At the r²SCAN level, Ca3Pt4Si4 (Immm) shows a mean Bader basin volume (Ca) of 13.2 Å³, a mean Bader basin volume (Pt) of 26.7 Å³ and a mean Bader basin volume (Si) of 16.1 Å³. According to r²SCAN, BaMgCu2 (P63/mmc) has a quadrupole coupling size (Mg) of 13.7 MHz, a highest NQR line (Mg) of 4.12 MHz, a field gradient Vzz (Cu) of 5.62 ×10²¹ V/m², a field gradient's asymmetry (Cu) of 0.00, a quadrupole coupling size (Cu) of 29.9 MHz and a highest NQR line (Cu) of 15.0 MHz. At the r²SCAN level, CaAu4Al (Cmcm) shows a quadrupole coupling size (Al) of 6.54 MHz and a highest NQR line (Al) of 1.75 MHz. At the r2SCAN+rVV10 level, FrCuPuS3 (Cmcm) shows a sizes of spin moments (with spin-orbit coupling, Pu) of 3.89 μB and a net spin moment (with spin-orbit coupling) of 3.86 μB per formula unit. At the HSE06 level, K<sub>3</sub>YSc<sub>2</sub>Se<sub>6</sub> (C2/m) shows a theoretical band gap of 2.44 eV. According to r2SCAN+rVV10, Tl<sub>3</sub>BSeS<sub>2</sub> (P2<sub>1</sub>/m) has a nearest neighbours (B–S) of 1.81 Å, a nearest neighbours (B–Se) of 1.99 Å and a nearest neighbours (Tl–S) of 2.98 Å. At the r2SCAN+rVV10 level, Cd (0001)/graphite-type C (0001) (remark: this method failed its lab check) shows a work of separation of 0.45 J/m², a work of adhesion (at most twice the metal's surface energy) of 0.45 J/m² and a contact angle of 92 degrees. According to r2SCAN+U, MnSn2SbO8 (Cmmm) has a net moment of 0.00 μB per atom. At the r2SCAN+rVV10 level, RbTl<sub>2</sub>PbBr<sub>5</sub> (Immm) shows an energy above hull of 103 meV/atom, a cohesive energy of 2.91 eV/atom, a density of 5.10 g/cm³ and a formation energy with spin-orbit coupling of -1.063 eV/atom. According to r2SCAN+rVV10, C10H14Cl2N8O3 (P-1) has an electrons per atom (filled shells, N 2p) of 3.8, a band centre from the valence band top (filled shells, N 2p) of -4.68 eV, an electrons per atom (filled shells, Cl 3p) of 5.0 and a band centre from the valence band top (filled shells, Cl 3p) of -3.09 eV. At the r2SCAN+rVV10 level, Fm-3m HgPo (100) covered by I-43d Cu<sub>15</sub>Si<sub>4</sub> (100) shows a work of separation of 1.66 J/m², a shortest distance across of 2.65 Å and a contact potential of -0.08 eV. According to r2SCAN + SOC, Er<sub>2</sub>MgGe<sub>2</sub> (P4/mbm) (remark: The undoped crystal's own electrons and holes change the coefficient by 10 μV/K or more up to 10²¹ per cm³ at 300 K, up to 10²¹ at 600 K and up to 10²¹ at 900 K, and the second set's often at heavier doping and lower temperature too. Those values hang on the overlap, and on giving electrons and holes the same relaxation time. r2SCAN can close a real gap. In the DFT code and without spin-orbit coupling, HSE06 gives these bands no gap) has a undoped Seebeck coefficient with scattering by density of states (300 K) of 7 μV/K, a undoped Seebeck coefficient with scattering by density of states (600 K) of 9 μV/K and a undoped Seebeck coefficient with scattering by density of states (900 K) of 9 μV/K. According to r²SCAN, PdPt<sub>2</sub>Ag (R-3m) has a mean spins with what they induce (Pd) of 0.65 μB. At the r²SCAN level, Ba<sub>2</sub>CaO<sub>3</sub> (P-3m1) shows an energy of formation of -2.82 eV per atom. At the r²SCAN level, Sr<sub>2</sub>Ag<sub>3</sub>Zn<sub>4</sub>Al (P-4m2) shows a permittivity at 633 nm (ε1) of -18 and a permittivity at 633 nm (ε2) of 14. At the r²SCAN level, Ba<sub>2</sub>BiO<sub>4</sub> (I4/mmm) shows an electrons per atom (filled shells, Ba 5p) of 5.9, a band centre from the Fermi level (filled shells, Ba 5p) of -12.78 eV, an electrons per atom (filled shells, Bi 6s) of 1.4, a band centre from the Fermi level (filled shells, Bi 6s) of -9.22 eV, an electrons per atom (filled shells, Bi 6p) of 1.2 and a band centre from the Fermi level (filled shells, Bi 6p) of -5.21 eV. According to r²SCAN, HfZr<sub>6</sub>Ti (Amm2) has a mean interband ε2 from 800 to 2500 nm of 45. At the r2SCAN+U shifted to the HSE06 gap level, KNaVO<sub>3</sub> (C2/c) shows a refractive index at long wavelengths of 1.81, an electronic permittivity of 3.27, a refractive index at 589 nm of 1.84, a birefringence at long wavelengths of 0.165, a birefringence at 589 nm of 0.178 and a Abbe number of 29. At the r²SCAN level, NiPdPt6 (P4/mmm) shows a density of 18.8 g/cm³. According to r2SCAN+rVV10, Ba<sub>2</sub>ScSnTe<sub>5</sub> (Cmc2<sub>1</sub>) has a field gradient Vzz (Sc) of 0.99 ×10²¹ V/m², a field gradient's asymmetry (Sc) of 0.64, a quadrupole coupling size (Sc) of 5.26 MHz, a highest NQR line (Sc) of 1.08 MHz, a field gradient Vzz (Sn) of 10.0 ×10²¹ V/m² and a field gradient's asymmetry (Sn) of 0.87. At the r²SCAN level, YPtAu<sub>2</sub> (I4/mmm) shows a unscreened plasma energy of free electrons of 5.06 eV, a least unscreened plasma energy over polarisations of 4.87 eV, a lowest plasmon of 12.05 eV, a sunlight absorbed by an opaque piece of 47 %, a daylight through a 10 nm film of 25 % and a width of hyperbolic range of 0.00 eV. At the DD-RSH-CAM level, Y<sub>Cd</sub> in AgCdInS<sub>3</sub> (Cm) shows a transition level above valence band (+1/0) of 1.70 eV and a transition level below conduction band (+1/0) of 0.02 eV. At the r²SCAN level, La2HfN2Te2 (I4/mmm) shows an electron mass (in the ab plane) of 0.24 m_e. At the r²SCAN level, Mg<sub>2</sub>Ni<sub>4</sub>C (I4<sub>1</sub>/amd) shows a width of hyperbolic range of 0.00 eV and a mean interband ε2 from 800 to 2500 nm of 41. According to HSE06, a (0001)-oriented surface of MoRu<sub>2</sub> (P6<sub>3</sub>/mmc) (19.6 Å film) (remark: doubtful: it includes the strain energy of another functional's geometry) has a surface energy of 2.12 J/m². At the Stillinger-Weber (force field) level, CdZn<sub>2</sub>S<sub>3</sub> (P3m1) (+1.6% biaxial strain in the (11-20) plane) shows a volume of 21.7 Å³ per atom. At the r²SCAN level, Ca13Al14 (C2/m) shows a net moment of 0.00 μB per atom. According to r²SCAN, Cu<sub>2</sub>CdSiTe<sub>4</sub> (I-42m) (gap: HSE06, wavelength: 589, thickness: 500) has a theoretical Kane energy of the transition across the least direct gap of 3.56 eV. According to r2SCAN+rVV10, monoclinic K₃La₂DyTe₆ (C2/m) has a distance to the next valence band of 0.00 eV. According to r2SCAN+U, Sr<sub>3</sub>InCrO<sub>6</sub> (R-3c) has a net moment of 0.00 μB per atom. At the r²SCAN level, Rh<sub>2</sub>CuGa (P4/mmm) shows a nearest neighbours (Rh–Cu) of 2.57 Å and a nearest neighbours (Rh–Ga) of 2.57 Å. At the HSE06 level, Sr<sub>2</sub>ScAlO<sub>5</sub> (Ima2) shows a theoretical band gap of 4.91 eV.